RbNbO3 [P4mm], Ba on Rb's site, in the growth that favours it most by r2SCAN with HSE06 band edges (remark: further charges may be stable) → defect formation energy of the +1 charge state for E_F at the valence band edge -2.62 eV, defect formation energy of the 0 charge state for E_F at the valence band edge 0.43 eV
tetragonal silicon(IV) sulfide [#122], S_Si center, growth conditions giving the lowest defect formation energy by r2SCAN with HSE06 band edges → defect formation energy of the +2 charge state for E_F at the valence band edge 0.75 eV, defect formation energy of the +1 charge state for E_F at the valence band edge 1.29 eV, defect formation energy of the 0 charge state for E_F at the valence band edge 2.53 eV, defect formation energy of the -1 charge state for E_F at the valence band edge 4.85 eV, defect formation energy of the -2 charge state for E_F at the valence band edge 7.75 eV, defect formation energy of the -3 charge state for E_F at the valence band edge 12.07 eV